formula & space group & case & theory & remark & result \\
\hline
A15 V3Sn & - & -1% (111) biaxial strain & rev-vdW-DF2 & doubtful: the average over energy may be far from the value at the Fermi level itself, and can even change the other way & density of states N(E) averaged over approximately EF ± 0.2 eV 1.593 states/eV per atom \\
Mo3Cr & Immm & -1% (001) biaxial strain & r2SCAN & - & density of states N(E) averaged over approximately EF ± 0.2 eV 0.607 states/eV per atom; mean magnitude of the group velocity on the Fermi surface 6.414 10⁵ m/s; energy relative to the unstrained structure 4.035 meV/atom; mean biaxial stress (tension positive) -4.707 GPa \\
(10-10)-oriented Rh2Au3Zn4 surface & P-3m1 & 14.8 Å thin film & PBEsol & - & density of states N(E) averaged over approximately EF ± 0.2 eV 0.354 states/eV per atom \\
HfZrCS & R3m & - & WC & - & density of states N(E) averaged over approximately EF ± 0.2 eV 0.098 states/eV per atom \\
AuAlS2 & I4/mcm & lattice fixed to that of InAlS2 & SG4 & - & density of states N(E) averaged over approximately EF ± 0.2 eV 0.215 states/eV per atom \\
TiRuO3 & R-3m & - & PBEsol & doubtful & density of states N(E) averaged over approximately EF ± 0.2 eV 0.639 states/eV per atom \\
Ti2N2Te & P-3m1 & - & HSE06 & - & density of states N(E) averaged over approximately EF ± 0.2 eV 0.207 states/eV per atom; GH 68.84 GPa; isotropic Young's modulus in the Voigt–Reuss–Hill (VRH) scheme 177.0 GPa; single-crystal elastic constant C11 255.4 GPa; single-crystal elastic constant C12 143.6 GPa; single-crystal elastic constant C13 69.46 GPa \\
IrRh7 & Fm-3m & - & HSE06 & - & density of states N(E) averaged over approximately EF ± 0.2 eV 0.887 states/eV per atom; GH 186.4 GPa; isotropic Young's modulus in the Voigt–Reuss–Hill (VRH) scheme 465.3 GPa; single-crystal elastic constant C11 505.1 GPa; single-crystal elastic constant C12 208.8 GPa; single-crystal elastic constant C44 217.4 GPa \\